TaNb7As2P6 (Cm), neutral P vacancy (site 1 of 6), 32-atom cell, from the pure elements
functional: MACE-MPA-0 (machine-learned potential)
formation energy: 3.45 eV

rhombohedral Ga<sub>3</sub>In<sub>4</sub>P<sub>6</sub>As (R3m), gallium-site boron (B<sub>Ga</sub>) (site 1 of 3), sublattice concentration 1/9
functional: OFR2
remark: doubtful: it includes the strain energy of another functional's geometry
substitution energy: 1.91 eV

tetragonal Al<sub>2</sub>MgTe<sub>4</sub> (I-42m)
functional: r²SCAN+rVV10
mean electron effective mass: 0.38 electron masses

monoclinic SbO<sub>5</sub>P (C2/c), at T = 600 K
functional: r2SCAN
median free path (heat carriers): 9.8 nm
median speed (heat carriers): 3.3 km/s
median lifetime (heat carriers): 2.4 ps

orthorhombic PdBaCl<sub>4</sub> (Pbcn)
functional: r²SCAN+rVV10
electron mass (along a): 0.90 m_e
electron mass (along b): 1.4 m_e
electron mass (along c): 3.6 m_e

MgGaSn2 (P4/mmm)
functional: r2SCAN
colour CIELAB (L*): 93
colour CIELAB (a*): 2
colour CIELAB (b*): 0.00
colour CIELAB (C*): 2

Fe4Ni15Zn (P4/mmm)
functional: r²SCAN with spin-orbit coupling in second variation
orbital moment of the most magnetic atom in r2SCAN: 0.044 μB

(11-20) rhombohedral ordered GeTe<sub>0.875</sub>Se<sub>0.125</sub> surface (R3m), top layer Ge<sub>4</sub>Te<sub>3</sub>Se, then Ge, from the bulk band edges
functional: r²SCAN+rVV10
surface electron affinity: 4.27 eV

tetragonal Tc<sub>2</sub>K<sub>4</sub>OCl<sub>10</sub> (I4/mmm)
functional: r²SCAN+rVV10
electron mass (in the ab plane): 22 m_e

cubic Ru<sub>4</sub>BaSb<sub>12</sub> (Im-3)
functional: r2SCAN
field gradient's asymmetry (Sb): 0.58
quadrupole coupling size (Sb): 238 MHz
highest NQR line (Sb): 67.4 MHz

MoRuIrO6 (P-3m1), P-3m1 order with 33% unlike pairs
functional: HSE06
remark: not the ground state
net magnetic moment: 0.23 μB per atom

cubic TaFePbSrO<sub>6</sub> (F-43m)
functional: HSE06
remark: not the ground state
largest spin moment on one atom: 4.199 μB

(100) orthorhombic InSr<sub>3</sub>P<sub>3</sub> surface (Pnma), top layer P, then Sr, from the bulk band edges
functional: r²SCAN+rVV10
surface electron affinity: 2.15 eV

monoclinic MgCa<sub>4</sub> (C2/m)
functional: r2SCAN
elastic constant (C11): 33.4 GPa
elastic constant (C12): 15.2 GPa
elastic constant (C13): 11.0 GPa
elastic constant (C22): 31.1 GPa
elastic constant (C23): 15.7 GPa
elastic constant (C33): 33.4 GPa

monoclinic magnesium metaphosphate (C2/c), magnesium self-interstitial (Mg<sub>i</sub>), growth conditions giving the lowest defect formation energy
functional: r²SCAN with HSE06 band edges
remark: further charges may be stable
formation energy with Fermi level at valence band top (charge +2): -4.51 eV
formation energy with Fermi level at valence band top (charge +1): -0.03 eV
formation energy with Fermi level at valence band top (charge 0): 3.88 eV

Ni8Rh6Zn (P-1)
functional: r2SCAN
resistivity times mean free path along worst axis: 13.7 ×10⁻¹⁶ Ω m²
spin polarisation of current: 31 %

tetragonal VPdRbS<sub>4</sub> (I4/mcm)
functional: r²SCAN+rVV10
mean Bader basin volume (Rb): 27.2 Å³
mean Bader basin volume (Pd): 22.6 Å³
mean Bader basin volume (V): 9.5 Å³
mean Bader basin volume (S): 31.2 Å³

hexagonal W<sub>2</sub>YB<sub>6</sub> (P6/mmm)
functional: PBEsol
lowest optical phonon at the zone centre (negative if imaginary): 118.1 cm⁻¹

Ni2IrSb6 (P-31m)
functional: r2SCAN
reflectance (450 nm): 64 %
reflectance (550 nm): 65 %
reflectance (633 nm): 62 %
reflectance (650 nm): 60 %

(110) orthorhombic AlMnF<sub>5</sub> surface (Cmcm), top layer 2 F, then Al, from the bulk band edges
functional: r²SCAN+U
surface electron affinity: 2.10 eV

orthorhombic Sr<sub>2</sub>PdO<sub>3</sub>(001)/trigonal BaMg<sub>2</sub>Sb<sub>2</sub>(0001) heterointerface
functional: r²SCAN+rVV10 with HSE06 band edges
valence offset (film less substrate): -1.36 eV
conduction offset (film less substrate): -0.49 eV

monoclinic NiPt<sub>2</sub>Fe<sub>3</sub> (C2/m), at a pressure of 9 GPa
functional: WC
theoretical band gap: 0.00 eV

monoclinic strontium pyrovanadate (C2/m)
functional: r2SCAN
energy above hull: 26 meV/atom
cohesive energy: 5.99 eV/atom
density: 3.57 g/cm³

monoclinic PtSiP (P2<sub>1</sub>)
functional: r2SCAN
mean electron effective mass: 0.73 electron masses